We ran r2SCAN+rVV10 with HSE06 band edges on the Pm-3m YAg (100)/P-4m2 AlGaAs2 (001) [zincblende (100)] contact (remark: this method failed a lab check: a barrier's change between two metals on one substrate) and found that its n-type barrier height is 0.71 eV and its p-type barrier height is 1.04 eV.